DFT results

Formula, Symmetry, Theory, Remark, Result
alpha-quartz germanium dioxide, "P3121, #152", MACE-MPA-0 (machine-learned potential), -, unit-cell volume (9 atoms) 129.3 Å³; volume per atom 14.37 Å³
monoclinic NaSn5Br12, "C2/m, #12", r2SCAN+rVV10, -, unit cell volume (36 atoms) 1176 Å³; volume per atom 32.66 Å³
tetragonal LiYS2, "P4/mmm, #123", r2SCAN, -, unit-cell volume 80.99 Å³; number of formula units Z 1
hexagonal RePt5, "P-62m, #189", r2SCAN-L, -, volume of the unit cell 92.91 Å³; number of atoms in the cell 6; volume per atom 15.48 Å³
TiNb3, P4/nmm, PBEsol, -, cell volume V 138.0 Å³; number of formula units Z 2; volume per atom 17.26 Å³
In3Al2P3Sb2, R3m, PBEsol, -, volume of the conventional unit cell (hexagonal axes) 803.0 Å³; number of formula units Z 3
K2CeReO6, P4mm, r2SCAN+U, -, unit cell volume (10 atoms) 151.2 Å³
AgCu7, R-3m, PBEsol, -, "unit-cell volume (hexagonal axes, Z = 3) 291.4 Å³"
Pd2In3, P-3m1, r2SCAN+rVV10, -, volume of the conventional unit cell 98.35 Å³; number of formula units Z 1
orthorhombic CuIr3, "Cmmm, #65", r2SCAN, -, unit cell volume 110.6 Å³; number of formula units Z 2; volume per atom 13.82 Å³
monoclinic CaMo, "P21/m, #11", r2SCAN, -, volume of the conventional unit cell (48 atoms) 1403 Å³
tetragonal Sr3Cu2O4I2, "I4/mmm, #139", r2SCAN+U+rVV10, -, volume of the conventional unit cell (22 atoms) 423.1 Å³; volume per atom 19.23 Å³
rhombohedral RbFeCl4 (rubidium tetrachloroferrate(III)), "R3, #146", r2SCAN+U+rVV10, -, volume of the conventional unit cell (hexagonal axes) 1394 Å³; number of formula units Z 9
Ti2AlO5, Cmcm, PBEsol, -, unit cell volume (Z = 4) 345.5 Å³; volume per atom 10.80 Å³
YAG garnet, -, r2SCAN, -, unit cell volume (Z = 8) 1731 Å³
tetragonal Mg2SnSiN4, "I-42m, #121", PET-OMat-S (machine-learned potential), -, volume of the conventional unit cell 198.5 Å³; number of atoms in the cell 16
tetragonal BeSeO4 (beryllium selenate), "I-4, #82", r2SCAN, -, cell volume 154.9 Å³; number of formula units Z 2; volume per atom 12.91 Å³
NaLiSe2, P-3m1, r2SCAN, -, unit cell volume 361.1 Å³; number of atoms in the cell 16
orthorhombic CrGe2, "Pnma, #62", r2SCAN, -, cell volume (12 atoms) 186.1 Å³; volume per atom 15.51 Å³
tetragonal Ti2VO6, "P42/mnm, #136", HSE06, -, unit cell volume 181.6 Å³; number of atoms in the cell 18
Pd2Pt2Al, I4/mmm, r2SCAN, -, cell volume (10 atoms) 147.1 Å³; volume per atom 14.71 Å³
CaRh2, Fd-3m, r2SCAN+rVV10, -, cell volume V (Z = 8) 417.6 Å³
YRh2PtB, P4/mmm, PBEsol+U, -, volume of the conventional unit cell (5 atoms) 73.18 Å³
alpha-Na3Hg, -, PBE, -, volume of the unit cell (Z = 2) 250.9 Å³
GdCo2Ge2, I4/mmm, r2SCAN, not the ground state, cell volume (10 atoms) 157.5 Å³
tetragonal Zn2PbGeP4, "I-4, #82", SevenNet-l3i5+D3(BJ) (machine-learned potential), -, unit cell volume (16 atoms) 348.6 Å³
orthorhombic Cs2AuOF, "Cmcm, #63", HSE06, -, cell volume V 701.6 Å³; number of formula units Z 4; volume per atom 35.08 Å³
Pt2SSe3, C2/m, PBE+D3(BJ), -, cell volume V 459.9 Å³; number of formula units Z 4
rhombohedral LiInO2 (lithium indium oxide), "R-3m, #166", PBE+U, -, unit cell volume (hexagonal axes) 135.6 Å³; number of formula units Z 3
tetragonal Ni2Al, "I4/mcm, #140", MACE-MPA-0 (machine-learned potential), -, cell volume V 147.5 Å³; number of atoms in the cell 12
trigonal Ca3Mg2As2Te2, "P-3m1, #164", r2SCAN+rVV10, -, volume of the conventional unit cell 243.5 Å³; number of atoms in the cell 9
tetragonal MgGa8, "I4/mmm, #139", HISS, -, unit-cell volume (18 atoms) 326.9 Å³